Computed values

According to r2SCAN, CsIO<sub>4</sub> (cesium periodate) (I4<sub>1</sub>/amd) has a conventional cell volume of 530.4 Å³ and a number of atoms in the cell of 24. According to PBEsol, Ca<sub>2</sub>UO<sub>5</sub> (dicalcium uranate) (P2<sub>1</sub>/c) has a unit cell volume of 458.9 Å³ and a number of atoms in the cell of 32. According to PET-OMat-S (machine-learned potential), Au<sub>2</sub>Co<sub>7</sub>Sn<sub>3</sub> (P3m1) has a conventional cell volume (12 atoms) of 178.0 Å³. At the CHGNet 0.3.0+D3(BJ) (machine-learned potential) level, MgBe<sub>5</sub>S<sub>2</sub>Te<sub>4</sub> (P3m1) shows a unit cell volume (12 atoms) of 244.5 Å³. According to r2SCAN, Co<sub>3</sub>Al<sub>2</sub>Si (P4/mmm) has a unit cell volume (Z = 1) of 66.19 Å³. According to r2SCAN+rVV10, AgGaSiTe<sub>4</sub> (I-4) has a unit cell volume (Z = 2) of 423.2 Å³. According to PET-OMAD-S (machine-learned potential), C<sub>2</sub>Si<sub>3</sub> (Imm2) has a unit cell volume of 240.1 Å³, a number of formula units Z of 4 and a volume per atom of 12.00 Å³. At the vdW-DF-cx level, ScRh<sub>4</sub>In<sub>3</sub> (R-3m) shows a volume of the conventional unit cell (hexagonal axes) of 395.7 Å³ and a number of formula units Z of 3. According to r2SCAN, AlB<sub>3</sub>P<sub>4</sub> (R3m) has a cell volume V (hexagonal axes, Z = 3) of 327.6 Å³. At the PBE level, Ce<sub>3</sub>Ga (Pm-3m) shows a conventional cell volume of 101.7 Å³ and a number of atoms in the cell of 4. At the HSE12s level, Ta2SiP (P4mm) shows a cell volume (4 atoms) of 61.60 Å³ and a volume per atom of 15.40 Å³. At the Stillinger-Weber (force field) level, ZnCd<sub>3</sub>S<sub>2</sub>Se<sub>2</sub> (Fmm2) shows a volume of the unit cell of 798.2 Å³ and a number of formula units Z of 4. According to PET-OMAD-S (machine-learned potential), MgAgCl<sub>3</sub> (P-31m) has a volume of the unit cell (Z = 2) of 226.1 Å³. At the r2SCAN level, Zr<sub>6</sub>C<sub>5</sub> (C2/m) shows a cell volume V (22 atoms) of 315.5 Å³ and a volume per atom of 14.34 Å³. At the LDA level, SnCuO2 (Cm) shows a cell volume of 219.6 Å³ and a number of formula units Z of 4. At the r2SCAN level, Nb<sub>5</sub>W<sub>3</sub> (P4/mmm) shows a conventional cell volume of 136.8 Å³ and a number of formula units Z of 1. At the r2SCAN level, Y<sub>3</sub>ZnPO<sub>3</sub>F<sub>2</sub> (P4/nmm) shows a volume of the conventional unit cell (Z = 2) of 290.4 Å³. At the MACE-MPA-0 (machine-learned potential) level, ordered Sr<sub>0.5</sub>Ca<sub>0.5</sub>ZrO<sub>3</sub> (P4/mmm) shows a unit cell volume of 145.9 Å³ and a number of atoms in the cell of 10. At the r2SCAN level, InGaP<sub>2</sub> (P3m1) shows a volume of the unit cell of 91.78 Å³ and a number of formula units Z of 1. At the MACE-MPA-0 (machine-learned potential) level, Pb<sub>2</sub>HgB<sub>2</sub>O<sub>6</sub> (R-3m) shows a cell volume V (hexagonal axes, Z = 3) of 463.7 Å³. According to PBEsol, VRh<sub>4</sub>Pt<sub>4</sub> (I4/mmm) has a conventional cell volume of 252.4 Å³ and a number of formula units Z of 2. At the r2SCAN+rVV10 level, wurtzite AlN (P63mc) shows a unit cell volume (Z = 2) of 41.40 Å³. At the PBE level, K2IrAs2 (Amm2) shows a unit cell volume of 561.0 Å³ and a number of atoms in the cell of 20. At the PBEsol level, Cu<sub>2</sub>InAlTe<sub>2</sub>Se<sub>2</sub> (P1) shows a unit-cell volume of 202.1 Å³, a number of formula units Z of 1 and a volume per atom of 25.27 Å³.